Simulation summary

We ran DFT (LDA) on MnFe3 in P4/mmm (remark: other calculations of this phase find no net moment) and found that its net moment per formula unit is 6.89 μB.

We ran DFT (PBEsol) on Co4GeSi in P4/mmm, No. 123 (remark: another spin order may be lower) and found that its net moment per formula unit is 1.12 μB.

When Ag2AuTaS4 in Pmn2_1, No. 31 is calculated with r2SCAN+rVV10, the net moment per formula unit is 0.00 μB.

We ran DFT (PBEsol) on CdMnTe2 in Cmmm and found that its net moment per formula unit is 0.00 μB.

When Sr2YNiPO3 in P4/nmm, No. 129 is calculated with DFT (r2SCAN), the net moment per formula unit is 0.00 μB.

When Cs2Te in P4/nmm is calculated with DFT (PBE), the net moment per formula unit is 0.00 μB.

When Lu2SnO4 in P2_12_12_1, No. 19 is calculated with r2SCAN+rVV10, the net moment per formula unit is 0.00 μB.

We ran DFT (r2SCAN) on LaPt in Cmcm and found that its net moment per formula unit is 0.00 μB.